DFT results

According to r2SCAN meta-GGA, Sc3AsN (Cmcm, orthorhombic) has a magnetic moment per atom of 0.00 μB per atom.
According to r2SCAN meta-GGA, Rb3Mg2H7 (I4/mmm) has a magnetic moment per atom of 0.00 μB per atom.